Computed values

DFT (r2SCAN) predicts that La3InB in #221 has a D(E_F) of 1.05 per eV per atom.

DFT (r2SCAN) gives Ti3Cu in #123 a D(E_F) of 0.72 per eV per atom.

DFT (r2SCAN) predicts that VCo2Pt6 in Fmmm has a D(E_F) of 0.61 per eV per atom.

DFT (r2SCAN) predicts that Ti6Sn2ON in #12 has a D(E_F) of 0.66 per eV per atom.

DFT (r2SCAN) gives BaAu5Ge2 in #71 a D(E_F) of 0.30 per eV per atom.

DFT (r2SCAN) predicts that CaAs2 in #63 has a D(E_F) of 0.19 per eV per atom.

DFT (r2SCAN) gives Sr2ScZrO6 in #14 a D(E_F) of 0.62 per eV per atom.

DFT (r2SCAN) gives Pd2AuBi in #225 a D(E_F) of 0.33 per eV per atom.